DFT results

| Formula | Space group | Method | Result |
|---|---|---|---|
| Ag-Ga compound Ag5Ga | C2/m, monoclinic | r2SCAN | elastic stiffness constant C11 136 GPa; elastic stiffness constant C12 93.1 GPa; elastic stiffness constant C13 74.7 GPa; elastic stiffness constant C22 114 GPa; elastic stiffness constant C23 95.6 GPa; elastic stiffness constant C33 129 GPa |
| Zr2MoAl3 | R-3m | r2SCAN | elastic stiffness constant C11 239 GPa; elastic stiffness constant C12 79.5 GPa; elastic stiffness constant C13 87.5 GPa; elastic stiffness constant C33 258 GPa; elastic stiffness constant C44 96.5 GPa; elastic stiffness constant C14 12.5 GPa |
| indium gallium selenide (InGaSe3) | Cmc2_1, orthorhombic | r2SCAN+rVV10 and r2SCAN | elastic stiffness constant C11 97.3 GPa; elastic stiffness constant C12 19.7 GPa; elastic stiffness constant C13 26.8 GPa; elastic stiffness constant C22 37.6 GPa; elastic stiffness constant C23 11.1 GPa; elastic stiffness constant C33 108 GPa |
| titanium tin silicide (Ti5SnSi2) | I4/mcm, tetragonal | r2SCAN | elastic stiffness constant C11 268 GPa; elastic stiffness constant C12 56.5 GPa; elastic stiffness constant C13 80.9 GPa; elastic stiffness constant C33 167 GPa; elastic stiffness constant C44 70.6 GPa; elastic stiffness constant C66 75.9 GPa |
| Hg2GeSe4 | I-4 | r2SCAN+rVV10 | elastic stiffness constant C11 58.4 GPa; elastic stiffness constant C12 38.4 GPa; elastic stiffness constant C13 28.6 GPa; elastic stiffness constant C33 46.2 GPa; elastic stiffness constant C44 22.0 GPa; elastic stiffness constant C66 33.3 GPa |
| strontium bismuth oxide (SrBi5O9) | P1, triclinic | r2SCAN+rVV10 | elastic stiffness constant C45 3.2 GPa; elastic stiffness constant C46 0.5 GPa; elastic stiffness constant C56 -3.6 GPa |
| MgP2O6 | C2/c | r2SCAN | elastic stiffness constant C11 94.3 GPa; elastic stiffness constant C12 33.9 GPa; elastic stiffness constant C13 36.7 GPa; elastic stiffness constant C22 145 GPa; elastic stiffness constant C23 62.8 GPa; elastic stiffness constant C33 114 GPa |
| C12H11N5O | P21 | r2SCAN+rVV10 | elastic stiffness constant C46 2.9 GPa |
| Na2U(PO4)2 | P-3, trigonal | r2SCAN+U | elastic stiffness constant C11 72.4 GPa; elastic stiffness constant C12 25.3 GPa; elastic stiffness constant C13 44.2 GPa; elastic stiffness constant C33 114 GPa; elastic stiffness constant C44 19.3 GPa; elastic stiffness constant C14 8.6 GPa |
| Mn-Co-Pd compound Mn2CoPd9 | P4/mmm, tetragonal | r2SCAN | elastic stiffness constant C11 210 GPa; elastic stiffness constant C12 150 GPa; elastic stiffness constant C13 143 GPa; elastic stiffness constant C33 214 GPa; elastic stiffness constant C44 84.8 GPa; elastic stiffness constant C66 92.4 GPa |
| beta-V4As3 | - | r2SCAN | elastic stiffness constant C44 81.8 GPa; elastic stiffness constant C55 79.4 GPa; elastic stiffness constant C66 99.5 GPa; elastic stiffness constant C15 -16.8 GPa; elastic stiffness constant C25 17.2 GPa; elastic stiffness constant C35 23.6 GPa |
| strontium nickel hafnium sulfide (Sr2NiHfS5) | Cmc2_1, orthorhombic | r2SCAN | elastic stiffness constant C11 134 GPa; elastic stiffness constant C12 30.3 GPa; elastic stiffness constant C13 30.5 GPa; elastic stiffness constant C22 75.1 GPa; elastic stiffness constant C23 38.6 GPa; elastic stiffness constant C33 67.8 GPa |
| BaIr4B4 | P42/n | r2SCAN | elastic stiffness constant C16 12.0 GPa |
| chromium tantalum selenide (CrTa4Se4) | Pbam, orthorhombic | r2SCAN+rVV10 | elastic stiffness constant C44 16.9 GPa; elastic stiffness constant C55 18.0 GPa; elastic stiffness constant C66 10.1 GPa |
| NdGeBO5 | P2_1/c, monoclinic | r2SCAN | elastic stiffness constant C46 -3.6 GPa |
| MnSb4O12 | P1, triclinic | r2SCAN+U | elastic stiffness constant C45 0.9 GPa; elastic stiffness constant C46 -0.2 GPa; elastic stiffness constant C56 1.1 GPa |
| C16H15NO | P1, triclinic | r2SCAN+rVV10 | elastic stiffness constant C11 11.3 GPa; elastic stiffness constant C12 7.4 GPa; elastic stiffness constant C13 11.4 GPa; elastic stiffness constant C22 28.4 GPa; elastic stiffness constant C23 5.1 GPa; elastic stiffness constant C33 20.2 GPa |
| titanium nickel tin antimonide (Ti2Ni2SnSb) | R3m, rhombohedral | r2SCAN | elastic stiffness constant C11 235 GPa; elastic stiffness constant C12 88.7 GPa; elastic stiffness constant C13 89.3 GPa; elastic stiffness constant C33 234 GPa; elastic stiffness constant C44 74.5 GPa; elastic stiffness constant C14 1.7 GPa |
| Mg-Rh-Au compound Mg2RhAu6 | C2/m, monoclinic | r2SCAN | elastic stiffness constant C11 169 GPa; elastic stiffness constant C12 124 GPa; elastic stiffness constant C13 112 GPa; elastic stiffness constant C22 163 GPa; elastic stiffness constant C23 114 GPa; elastic stiffness constant C33 175 GPa |
| Ti-Ta compound TiTa | P2_1/m, monoclinic | r2SCAN | elastic stiffness constant C44 47.5 GPa; elastic stiffness constant C55 43.2 GPa; elastic stiffness constant C66 44.9 GPa; elastic stiffness constant C25 -2.7 GPa |
| yttrium nickel copper germanide (Y2Ni3CuGe4) | P-4m2, tetragonal | r2SCAN | elastic stiffness constant C11 218 GPa; elastic stiffness constant C12 58.3 GPa; elastic stiffness constant C13 103 GPa; elastic stiffness constant C33 196 GPa; elastic stiffness constant C44 67.7 GPa; elastic stiffness constant C66 45.3 GPa |
| La-Ni-Ga compound LaNiGa2 | Cmcm, orthorhombic | r2SCAN | elastic stiffness constant C44 36.9 GPa; elastic stiffness constant C55 72.2 GPa; elastic stiffness constant C66 21.2 GPa |
| CdZn2S3 | Cc | r2SCAN | elastic stiffness constant C11 118 GPa; elastic stiffness constant C12 54.1 GPa; elastic stiffness constant C13 44.4 GPa; elastic stiffness constant C22 118 GPa; elastic stiffness constant C23 45.2 GPa; elastic stiffness constant C33 122 GPa |
| Ag3(O2)F2 | C2/m, monoclinic | r2SCAN | elastic stiffness constant C44 18.3 GPa; elastic stiffness constant C55 20.1 GPa; elastic stiffness constant C66 10.2 GPa; elastic stiffness constant C15 -8.0 GPa; elastic stiffness constant C25 -11.4 GPa; elastic stiffness constant C35 -0.9 GPa |
| Ti-Au-Al compound Ti4Au3Al2 | C2/m, monoclinic | r2SCAN | elastic stiffness constant C11 164 GPa; elastic stiffness constant C12 116 GPa; elastic stiffness constant C13 114 GPa; elastic stiffness constant C22 243 GPa; elastic stiffness constant C23 61.7 GPa; elastic stiffness constant C33 182 GPa |
| CrRh5Al4 | P4/mmm | r2SCAN | elastic stiffness constant C11 338 GPa; elastic stiffness constant C12 118 GPa; elastic stiffness constant C13 158 GPa; elastic stiffness constant C33 290 GPa; elastic stiffness constant C44 128 GPa; elastic stiffness constant C66 122 GPa |
| ZnSbF7 | Imma, orthorhombic | r2SCAN | elastic stiffness constant C44 16.1 GPa; elastic stiffness constant C55 10.8 GPa; elastic stiffness constant C66 21.5 GPa |
| manganese molybdenum fluoride (MnMoF6) | P-1, triclinic | r2SCAN+U | elastic stiffness constant C11 33.5 GPa; elastic stiffness constant C12 -5.0 GPa; elastic stiffness constant C13 18.8 GPa; elastic stiffness constant C22 32.3 GPa; elastic stiffness constant C23 20.1 GPa; elastic stiffness constant C33 60.3 GPa |
| Y6PTe3Se2 | C2/m, monoclinic | r2SCAN+rVV10 | elastic stiffness constant C44 59.6 GPa; elastic stiffness constant C55 59.4 GPa; elastic stiffness constant C66 41.9 GPa; elastic stiffness constant C15 -23.4 GPa; elastic stiffness constant C25 23.5 GPa; elastic stiffness constant C35 0.7 GPa |
| Sc-Pd-Cu-Ga compound Sc4PdCuGa2 | R-3m, rhombohedral | r2SCAN | elastic stiffness constant C11 162 GPa; elastic stiffness constant C12 71.3 GPa; elastic stiffness constant C13 57.1 GPa; elastic stiffness constant C33 177 GPa; elastic stiffness constant C44 33.5 GPa; elastic stiffness constant C14 -19.2 GPa |
| Rb2ZnI4 | P21/m | r2SCAN+rVV10 | elastic stiffness constant C46 -1.1 GPa |
| YCo2Si | Cmcm | r2SCAN | elastic stiffness constant C11 228 GPa; elastic stiffness constant C12 88.4 GPa; elastic stiffness constant C13 80.2 GPa; elastic stiffness constant C22 200 GPa; elastic stiffness constant C23 97.2 GPa; elastic stiffness constant C33 242 GPa |